First-principles data

## Rb2KZnF6 [I4/m]
r²SCAN results
reflectivity (450 nm): 23 %
reflectivity (550 nm): 6 %
reflectivity (633 nm): 3 %
reflectivity (650 nm): 3 %

## ZnNiCa₂ [R3m]
r²SCAN+rVV10 results
reflectivity (450 nm): 57 %
reflectivity (550 nm): 63 %
reflectivity (633 nm): 61 %
reflectivity (650 nm): 62 %